First-principles data

According to r2SCAN+U, O6 Sb1 V1 Y1 [Cc, monoclinic] has an average partial charge on yttrium by Bader partitioning of 2.35 e, an average partial charge on vanadium by Bader partitioning of 2.24 e, an average partial charge on antimony by Bader partitioning of 3.06 e and an average partial charge on oxygen by Bader partitioning of -1.28 e.